DFT results

PbZnCu₄ [P1̄, no. 2] | r2SCAN | cell volume V: 89.00 Å³ | number of formula units Z: 1
TiZrPb₂O₆ [P4/mmm, no. 123] | MACE-MPA-0 (machine-learned potential) | cell volume V (10 atoms): 137.0 Å³
ZnYP [P6̄m2, no. 187] | SevenNet-0 (machine-learned potential) | cell volume V: 56.60 Å³ | number of formula units Z: 1
PbTaSe₂ [P6̄m2, no. 187] | PBEsol | cell volume V (Z = 1): 94.97 Å³ | volume per atom: 23.74 Å³
AlCr₂C MAX phase [P6₃/mmc, no. 194] | BEEF-vdW | cell volume V: 89.68 Å³ | number of atoms in the cell: 8
Zn₂CuNi₁₂V [P4/mmm, no. 123] | r2SCAN | cell volume V: 174.1 Å³ | number of formula units Z: 1 | volume per atom: 10.88 Å³
HfTiIr2Ag2Ga2 [P-4m2] | r2SCAN | cell volume V: 127.2 Å³ | number of formula units Z: 1
CaSrAsI [R3m, no. 160] | HSE06 | cell volume V (hexagonal axes, 12 atoms): 404.9 Å³ | volume per atom: 33.75 Å³
MnFe3 [P63/mmc] | OFR2 (remark: doubtful) | cell volume V: 79.25 Å³ | number of atoms in the cell: 8 | volume per atom: 9.906 Å³
monoclinic WO₂ | PBE+U | cell volume V: 145.7 Å³ | number of formula units Z: 4
TaHfSi₂C₄ [P3m1, no. 156] | rMS-RPBEl | cell volume V (8 atoms): 102.1 Å³
Sn₄AgAuPd₂ [P3̄m1, no. 164] | HSE12 | cell volume V (8 atoms): 170.4 Å³
Be₃CuMgLi [P6₃mc, no. 186] | r2SCAN | cell volume V: 138.8 Å³ | number of formula units Z: 2
Sc(O₂)(OH)·3H₂O [Cm, no. 8] | r²SCAN+rVV10 | cell volume V: 457.5 Å³ | number of formula units Z: 4
half-Heusler NiTmSb | PET-OMat-S (machine-learned potential) | cell volume V (Z = 4): 248.9 Å³
MnBeSiO₄ [Pc, no. 7] | PBE | cell volume V (Z = 2): 157.9 Å³